Computed values

When the point defect Gd_Mg in Mg2SeS in P3m1, trigonal (1a (0, 0, 0)) is calculated with r²SCAN with HSE06 band edges (remark: further charges may be stable; 4f levels left out), the (1+/0) charge transition level above the VBM is 3.27 eV and the (1+/0) charge transition level below the CBM is 0.59 eV.
We ran r²SCAN+rVV10 and r²SCAN on Na3Sr3GaAs4 in P6_3mc, hexagonal (remark: signs depend on the cell's orientation) and found that its piezoelectric matrix element e15 (stress-charge form) is -0.02 C m⁻², its piezoelectric matrix element e31 (stress-charge form) is 0.20 C m⁻² and its piezoelectric matrix element e33 (stress-charge form) is -0.44 C m⁻².